First-principles data

r²SCAN run on Cu2SnO3 in Imm2 finished: bulk modulus = 53 GPa